Calculated properties

At the DFT (PBEsol) level, HfSe2 [Fm-3m] shows a volume of the unit cell (Z = 4) of 270.6 Å³.
At the PET-OMAD-S (machine-learned potential) level, orthorhombic BaSrAg2Ge6 [#38] shows a cell volume V of 438.2 Å³ and a number of atoms in the cell of 20.
At the r2SCAN meta-GGA level, rhombohedral Ti4Ta2PtAu3C4 [#166] shows a unit cell volume (hexagonal axes) of 1138 Å³, a number of atoms in the cell of 84 and a volume per atom of 13.55 Å³.
At the DFT (PBEsol) level, trigonal ZrSiC2 [#156] shows a unit cell volume (Z = 2) of 105.1 Å³.
At the GFN1-xTB (tight binding) level, trigonal Mo3TiS5Se3 [#156] (remark: doubtful: it relaxed to a cell whose proportions differ from the given one's by over 8%) shows a unit cell volume of 222.4 Å³, a number of formula units Z of 1 and a volume per atom of 18.53 Å³.
According to r2SCAN meta-GGA, cubic Pb3SiO [#221] has a cell volume V (Z = 1) of 122.3 Å³.
According to r2SCAN+rVV10, rhombohedral CsHf3ZrN5 [#160] has a volume of the conventional unit cell (hexagonal axes, 30 atoms) of 412.2 Å³.
According to BEEF-vdW, monoclinic Ta5Nb3N6 [#12] has a unit cell volume of 335.5 Å³ and a number of atoms in the cell of 28.